DFT results

Crystal & Symmetry & Theory & Unit cell volume (12 atoms) [Å³] \\
\hline
hafnium titanate & Pmc21 & WC & 213.8 \\